Computed values

When WTi$_2$VC$_4$ (No. 25) is calculated with SevenNet-l3i5 (machine-learned potential), the conventional cell volume is 80.40 Å³, the number of formula units Z is 1 and the volume per atom is 10.05 Å³.
We ran PBE+D3 on GaAl$_3$N$_4$ (No. 121) and found that its unit cell volume is 172.3 Å³ and its number of formula units Z is 2.
We ran PBE+D3 on zinc-blende GaSb and found that its volume of the conventional unit cell (8 atoms) is 237.0 Å³.
When NiRuF$_6$ (No. 148) is calculated with r²SCAN+U, the unit cell volume (hexagonal axes, 24 atoms) is 290.2 Å³.
We ran DFT (r2SCAN) on HfNbIn2 (P4/mmm) and found that its conventional cell volume is 81.20 Å³, its number of atoms in the cell is 4 and its volume per atom is 20.30 Å³.
We ran PET-MAD-S 1.6 (machine-learned potential) on MgCd$_2$Hg$_2$Te$_5$ (No. 160) and found that its cell volume V (hexagonal axes) is 1051 Å³, its number of formula units Z is 3 and its volume per atom is 35.03 Å³.
We ran DFT (PBEsol) on Fe9NiPtPd (Pm) and found that its unit cell volume is 144.1 Å³ and its number of formula units Z is 1.
We ran hybrid DFT (HSE06) on Lu$_2$GeO$_5$ (No. 58) and found that its cell volume is 519.7 Å³ and its number of atoms in the cell is 32.